GaSn₂Bi (No. 122) was studied in r2SCAN+rVV10, where its ratio of the second-greatest to the greatest of the three principal plasma energies equals 1, its share of sunlight that a flat surface absorbs equals 52 %, its transmittance of daylight through a film 10 nm thick equals 26 %, its plasmonic quality −ε1/ε2 at 633 nm equals 0.00, its reflectance at 633 nm equals 42 % and its contrast of the reflectance between polarisations at 633 nm equals 0 points.
Cu₂MgSiTeS₃(001) (No. 8) was studied in DFT (r2SCAN) (remark: may be polar), where its surface energy equals 0.9 J/m².
Within r2SCAN+rVV10, Pnma Sb2S3(100) on Pnma Ca3SiO(100) is found to have a work of separation of 1.25 J/m² and a shortest distance across of 2.48 Å.
HfFe₃P₂ (No. 12) was studied in DFT (r2SCAN), where its plasma frequency equals 1.65 eV, its rms Fermi velocity equals 1.86 ×10⁵ m/s, its resistivity times mean free path equals 37.0 ×10⁻¹⁶ Ω m², its lowest plasma frequency equals 1.26 eV, its highest plasma frequency equals 1.98 eV and its resistivity times mean free path along best axis equals 26.8 ×10⁻¹⁶ Ω m².
Pd₇PtAg₄ (No. 2) was studied in DFT (r2SCAN), where its states at the Fermi level equals 0.95 per eV per atom.
Within hybrid DFT (HSE06), corundum-type In2O3 (R-3c) is found to have a computed band gap of 2.8 eV. Measurements on it find a band gap of 3.0 eV (corundum type, approximate).
Within hybrid DFT (HSE06), GdCu₁₈In₉Ga₈O₃₆ (No. 1) is found to have a computed band gap of 1.9 eV.
WZ AlAs was studied in r2SCANh, where its net magnetic moment equals 0.0 μB per atom.
VO₂ (No. 141) was studied in AM05, where its density of states within about 0.4 eV of the Fermi level equals 0.612 states/eV per atom, its spin polarisation near the Fermi level equals 91.05 % and its largest spin moment on one atom equals 1.036 μB.
Within r2SCAN+rVV10, Tl2AsCl5 (I4mm) is found to have a mean electron effective mass of 0.75 electron masses.
Ce7CoBr12 (P1) was studied in r2SCAN+rVV10, where its nearest neighbours (Ce–Co) equals 2.68 Å and its nearest neighbours (Ce–Br) equals 2.99 Å.
Within DFT (r2SCAN), the (001) surface of Cs3LiAg2Bi2 (C2/m) is found to have a surface ionization energy of 2.6 eV.
Within DFT (r2SCAN), Mg₂ScPN₄ (No. 31) is found to have a shear modulus of 73.7 GPa, a Young's modulus of 191 GPa, a Poisson ratio of 0.29, a density of 3.20 g/cm³, a hydrostatic bulk modulus of 152 GPa and a universal anisotropy index of 0.24.
La₂CoPdN (No. 123) was studied in DFT (r2SCAN), where its formation energy equals -0.8 eV per atom.
Sc₆SnSe₃S₂ (No. 12) was studied in DFT (r2SCAN), where its plasma frequency equals 2.60 eV, its rms Fermi velocity equals 3.61 ×10⁵ m/s, its resistivity times mean free path equals 28.3 ×10⁻¹⁶ Ω m², its lowest plasma frequency equals 1.95 eV, its highest plasma frequency equals 3.45 eV and its resistivity times mean free path along best axis equals 16.9 ×10⁻¹⁶ Ω m².
Co₅Ge₃(001) (No. 65) (outermost layer Co₂Ge₂, subsurface Co₃Ge) was studied in DFT (r2SCAN), where its work function equals 4.6 eV.
Dy₅Sb₃ (No. 193) was studied in r2SCAN+rVV10, where its shear modulus equals 43.0 GPa, its Young's modulus equals 108 GPa, its Poisson ratio equals 0.26, its density equals 9.11 g/cm³, its hydrostatic bulk modulus equals 75.0 GPa and its universal anisotropy index equals 0.10.
F 1s in Ag₂F₅ (No. 2) (reference: LiF, in space group 225) was studied in DFT (r2SCAN), where its binding energy shift equals -0.12 eV, its initial state part of the shift equals 2.68 eV and its screening part of the shift equals -2.80 eV.
AcMgSnBr (No. 166) was studied in r2SCAN+rVV10, where its electron density of states mass equals 1.4 m_e, its effective density of conduction states at 300 K equals 4e+19 per cm³, its distance to the next conduction band equals 0.32 eV, its hole mass equals 1.2 m_e, its hole density of states mass equals 2.3 m_e and its effective density of valence states at 300 K equals 8.6e+19 per cm³.
Within r2SCAN with HSE06 band edges, Sᵢ in low-temperature Ag₇PS₆ argyrodite (remark: further charges may be stable) is found to have a transition level above valence band (+1/0) of 0.83 eV, a transition level below conduction band (+1/0) of 1.14 eV, a transition level above valence band (0/-2) of 1.91 eV and a transition level below conduction band (0/-2) of 0.05 eV.
Within DFT (r2SCAN), Fe2TiSn (P4/mmm) is found to have an electrons per atom (filled shells, Sn 5p) of 3.3 and a band centre from the Fermi level (filled shells, Sn 5p) of -3.52 eV.
Within r2SCAN+rVV10, LaAlO₃(01-12) [R-3c] on top of Pt(100) [Fm-3m] (remark: an idealized interface; this method failed its lab check) is found to have an inverse interface capacitance with relaxed ions of 2.1 m²/F and an added equivalent oxide thickness with relaxed ions of 0.7 Å.
Within hybrid DFT (HSE06), Mo_Ta in Bi₃TaO₇ (No. 20) (1 out of 4) (remark: doubtful) is found to have a computed widest gap near the Fermi level of 1.714 eV.
Zr8RhPd3 (P4/mmm) was studied in DFT (r2SCAN), where its shear modulus equals 49.5 GPa, its Young's modulus equals 132 GPa, its Poisson ratio equals 0.33, its density equals 8.04 g/cm³, its hydrostatic bulk modulus equals 132 GPa and its universal anisotropy index equals 0.34.